GGA-PBEsol run on MoKCs2Cl6 (space group Fm-3m) (remark: other calculations of this phase find no net moment) finished: net moment per formula unit = 3.0 μB
r²SCAN run on RuNiBaP2 (space group I-4m2) finished: total spin moment = 0.52 μB per formula unit
r2SCAN+SOC run on scheelite-type MoEuO4 finished: magnetic moment = 6.98 μB per formula unit
r2SCAN+U run on FeF2 (space group C2/m) finished: magnetic moment = 1.33 μB per formula unit
r2SCAN+D3(BJ) run on Re2WS5Te (space group P3m1) (remark: doubtful; another spin order may be lower) finished: total magnetic moment per formula unit = 1.05 μB
r²SCAN run on Co2NaO4 (space group Fd-3m) finished: magnetic moment = 1.00 μB per formula unit
r2SCAN+rVV10 run on MnIrCaSi2 (space group I-4m2) finished: net magnetic moment per f.u. = 2.68 μ_B
r²SCAN run on NaOH (space group Cmcm) finished: total spin moment = 0.00 μB/formula unit
r²SCAN run on InAuZn2Te4 (space group Pmn21) finished: net magnetic moment = 0.00 μB per formula unit
r2SCAN+U run on AlSc2MnO6 (space group P-6m2) (remark: the magnetic order is undecided) finished: total spin moment = 0.00 μB per formula unit
SCAN run on Mn2SSe (space group P3m1) (remark: another spin order may be lower) finished: net moment = 10.0 μB/formula unit
r2SCAN+D4 run on S3F6O4 (space group P1) finished: magnetic moment per formula unit = 0.00 μB
r2SCAN+rVV10 run on Zn3HgTe4 (space group I-42m) finished: net moment = 0.00 μB/formula unit
GGA-PBE run on Al3CoPt4 (space group P3m1) (remark: another spin order may be lower) finished: magnetic moment = 1.26 μB/formula unit
r2SCAN+rVV10 run on MnKHO (space group Pca21) finished: M_tot = 0.00 μB per formula unit
GGA-PBE run on Be3CO2N2 (space group P-4m2) finished: total magnetic moment = 0.00 μB per formula unit